compound  symmetry  case  method  result
Ni2NbTe3  P21/m  -  r2SCAN+rVV10  elastic stiffness constant C44 34.0 GPa; elastic stiffness constant C55 20.4 GPa; elastic stiffness constant C66 15.4 GPa; elastic stiffness constant C15 4.4 GPa; elastic stiffness constant C25 6.0 GPa; elastic stiffness constant C35 25.9 GPa
beta-trisilicon tetranitride  -  Al-Hf pair (Al(Si)–Hf(Si))  r2SCAN  lowest energy found relative to the nearest-neighbour configuration for defects 3.89 Å apart in charge state -1 -0.26 eV
Al4Cu4Mo3V  I4mm  at p = 8 GPa  r2SCAN  a 4.366 Å; c-axis length 16.70 Å; crystallographic density D_x 7.312 g cm⁻³; mean nearest-neighbour distance 2.516 Å; distance from vanadium to the closest atom in its first coordination shell 2.511 Å; first-shell V bond distance (max.) 3.088 Å
Rh2MoW  P4/mmm  -  HSE06  mean atomic volume 14.3 Å³ per atom
Sc2YS3  Immm  -  r2SCAN  real relative permittivity (n² − k²) at 633 nm -5.9; absorptive part ε_2 of the complex permittivity for 633 nm light 2.2
Cs4Au3Sn  I-43m  -  HSE06  theoretical bandgap energy 1.31 eV
Ag3N5O6(100)  Cmc21  top layer O, then NO, from the bulk band edges  r2SCAN  surface IP 7.39 eV
Pu3Fe2N6  I4/mmm  -  r2SCAN  mean atomic volume 11.8 Å³ per atom